Simulation summary

We ran r2SCAN+rVV10 with HSE06 band edges on As vacancy in Sr3As4 [Fdd2] (site 16b at 0.09 0.33 0.48, in the growth that favours it most) (remark: further charges may be stable) and found that its E_form (EF at midgap) is 1.07 eV. We ran r²SCAN on V2CrFe [#123] and found that its net spin moment is 0.13 Bohr magnetons per atom. We ran r2SCAN+rVV10 on In4AsP3 [#38] and found that its particle flatness (Wulff model) is 1. We ran r2SCAN+U on K2PuW3O12 [#166] and found that its minimum tungsten–oxygen bond distance d_min is 1.89 Å, its minimum plutonium–oxygen bond distance d_min is 2.22 Å and its minimum potassium–oxygen bond distance d_min is 2.81 Å. We ran r²SCAN on YPtCuSi2 [#119] and found that its worst-axis ρ0λ is 16.2 ×10⁻¹⁶ Ω m². We ran PBEsol on Sr4ZnCdBi4 [#8] (remark: doubtful: the gap is so narrow that the bands may be crossed or inverted) and found that its calculated Eg is 0.11 eV. We ran TM on Ag2InAlSe4 [#82] (remark: doubtful: it includes the strain energy of another functional's geometry) and found that its enthalpy of formation is -0.42 eV per atom. We ran r2SCAN+rVV10 on Pbcm CaNb2O4(010) on Fm-3m SrCl2(111) and found that its work of separation is 0.257 J m-2, its shortest interatomic distance across the interface is 2.95 Å and its interface dipole Δ is 0.686 eV. When 3R-WS2 [R3m] (at 300 K) is calculated with r2SCAN+rVV10, the median mean free path of heat-carrying phonons is 330 nm, the median phonon group velocity (heat-carrying modes) is 3.0 km/s and the median lifetime of heat-carrying phonons is 67 ps. We ran r2SCAN+rVV10 on LiCaPaS4 [#74] and found that its electron effective mass me* along the b direction is 3.1 m_e and its electron mass parallel to the a-axis is 12 m_e. We ran r²SCAN on La2Pt6P3 [#141] and found that its mean imaginary part of the interband dielectric function from 800 to 2500 nm is 25. We ran r2SCAN+rVV10 on C10H14LiN5O3 [P-1] and found that its enthalpy of formation is -0.19 eV per atom.